Computed values

According to r²SCAN+U+rVV10, Mn2 O7 W1 (P2$_{1}$/c, monoclinic) has a unit-cell volume of 410.0 Å³ and a number of formula units Z of 4.